Computed values

Calculations on a C dopant on a N site (C(N)) in hexagonal antiperovskite Ba3SbN (P6_3/mmc) with r²SCAN+rVV10 with HSE06 band edges yield a (0/-1) defect level above the top of the valence band of 0.85 eV and a (0/-1) defect level below the bottom of the conduction band of 0.58 eV.

With r²SCAN+U+rVV10, we obtain for Tl2AgCuBr6 (P21/c) a Tl-6s N(E_F) per eV per Tl atom of 0.006, a Tl-6p N(E_F) per eV per Tl atom of 0.004, an Ag-4d N(E_F) per eV per Ag atom of 0.26, a Cu-3d N(E_F) per eV per Cu atom of 0.30 and a Br-4p N(E_F) per eV per Br atom of 0.24.

With optB88-vdW, we obtain for Au substituting for Pd (next to 2 Cr, 8 Pd and 2 Zn) in CrPd6Zn (Pmmm) (1 in 24) a D(E) averaged from about 0.4 eV below to about 0.4 eV above E_F of 0.924 states/eV per atom, a net spin magnetisation per cell of 0.000 μ_B and a largest local spin magnetic moment μ_spin of 3.094 μ_B.

Calculations on BaTiO3/SrSnO3 on PrScO3(001) with a dielectric-dependent hybrid + spin-orbit coupling yield a valence band offset ΔE_v (positive if lower in the second layer) of 1.001 eV, a calculated energy gap of the first layer of 3.127 eV and a calculated energy gap of the second layer of 4.331 eV.

With r²SCAN with HSE06 band edges, we obtain for an Al antisite on the Ga site (Al(Ga)) in ordered Ga0.25Al0.75N (Cm) (Δμ at the growth limit of lowest defect ΔH_f) (remark: Its formation energy is below zero at every Fermi level, so either the crystal takes up this defect in bulk, or a competing phase that would limit it isn't listed) a defect formation energy of the 0 charge state for E_F at the valence band edge of -0.11 eV.

Calculations on a neutral Ni-site vacancy (V(Ni)) in L12 FeNi3 (μ_Ni at the Ni-rich limit) with DFT (r2SCAN) yield an unrelaxed formation energy E_f of 1.84 eV and a Δμ_tot of -0.8 μ_B.

Calculations on BClBrI (P2_1/m) (-1% isotropic strain within the (010) plane) with HSE06+D3 yield a lattice parameter along the a axis of 6.648 Å, a unit-cell parameter b of 7.394 Å, a c lattice constant of 6.684 Å, a density ρ of 2.909 g/cm3, an avg. NN distance r_NN of 1.866 Å and a distance from chlorine to the closest atom in its first coordination shell of 1.728 Å.

Calculations on Cs3Cr2H9 (P6_3/mmc) with DFT (r2SCAN) yield a mean net atomic charge of Cs from Bader analysis of 0.82 e, a mean net atomic charge of Cr from Bader analysis of 1.24 e and a mean net atomic charge of H from Bader analysis of -0.55 e.

Calculations on the (110) face of double perovskite Ba2CaMoO6 (outermost layer 2 O, subsurface Ba2CaMoO2) with DFT (r2SCAN) yield an occupied surface-state level above the bulk VBM of 0.37 eV and a mean in-plane tensile surface stress of 0.2 N/m.

With r²SCAN+U, we obtain for BaCuHgF6 (C2) a hull distance of 62 meV/atom, a density ρ of 5.63 g/cm3 and a ΔE_f with SOC of -2.522 eV/atom.

With hybrid DFT (HSE06), we obtain for Cd2Sn2As3P (C2) a net magnetic moment μ of 0.00 Bohr magnetons per atom.

With DD-r²SCANH, we obtain for GaAl3SbPAs2 (Imm2) (Imm2 order with 50% unlike pairs) a calculated energy band gap of 1.37 eV.

With DFT (r2SCAN), we obtain for Ta3WMo8 (Immm) a ρλ figure of merit along the worst transport axis of 10.5 ×10⁻¹⁶ Ω m².

With hybrid DFT (HSE06), we obtain for the (101) surface of K2OsO2Cl4 (I4/mmm) (16.3 Å film) (remark: doubtful: the cells may differ in a second way, such as a distortion that only some of them made, so their differences needn't come from the stated change) a calculated energy band gap of 3.35 eV.

With DFT (r2SCAN), we obtain for LaSc4S6 (Cmcm) a wavelength of the reflectance dip of 540 nm and a R at the reflectance dip of 8 %.

With PET-OMAD-S (machine-learned potential), we obtain for Nb3W5 (I-4m2) a lowest optical phonon frequency at Γ (imaginary shown as negative) of 120.5 cm^-1.

With hybrid DFT (HSE06), we obtain for V5W(PO4)6 (P1) a max abs(m) in V atomic spheres of 2.31 μ_B and a max abs(m) in W atomic spheres of 0.41 μ_B.

Calculations on conduction-band electrons in Hf2(CN2)N2 (P-3m1) with HSE06 + spin-orbit coupling yield a Seebeck coefficient (1e+18 cm⁻³ doping, 300 K) of -571 uV/K, a Seebeck coefficient (1e+19 cm⁻³ doping, 300 K) of -374 uV/K, a Seebeck coefficient (1e+20 cm⁻³ doping, 300 K) of -188 uV/K and a Seebeck coefficient (1e+21 cm⁻³ doping, 300 K) of -45 uV/K.

With r²SCAN+rVV10, we obtain for NaAl2S3I (Cm) (-0.75% isotropic strain within the (001) plane) an E(ε) − E(0) of 0.659 meV/atom and an average in-plane normal stress (+ tensile, − compressive) of -0.549 GPa.

With DFT (r2SCAN), we obtain for Y3Ag3In8 (Immm) an unscreened plasma energy of the conduction electrons of 2.99 eV, a smallest eigenvalue of the unscreened plasma frequency tensor of 2.83 eV, a lowest volume plasmon energy E_p of 11.70 eV, a plasmonic figure of merit −ε′/ε″ at 633 nm of 0.10, a total solar absorptance of an opaque surface of 38 % and a visible light transmittance of a 10 nm film of 16 %.

Calculations on Fr2KAm2Si4O14 (Cmmm) with DFT (r2SCAN) yield an average Bader volume per Fr atom of 38.4 Å³, an average Bader volume per K atom of 17.8 Å³, an average Bader volume per Am atom of 15.3 Å³, an average Bader volume per Si atom of 2.8 Å³ and an average Bader volume per O atom of 16.8 Å³.

Calculations on Ti4FeRh (P4/mmm) with DFT (r2SCAN) yield a net magnetic moment μ of 0.03 Bohr magnetons per atom.

Calculations on TiPd6Al (P4/mmm) with DFT (r2SCAN) yield an Im ε_inter at ħω = 0.5 eV of 26, an Im ε_inter at ħω = 0.75 eV of 28, an Im ε_inter at ħω = 1 eV of 40, an Im ε_inter at ħω = 1.25 eV of 42, an Im ε_inter at ħω = 1.5 eV of 42 and an Im ε_inter at ħω = 2 eV of 46.

With DFT (r2SCAN), we obtain for LaAu3Si (I4mm) an occupation n_3p per Si atom of 3.2 and a band center ε_3p − E_F of occupied Si states of -3.78 eV.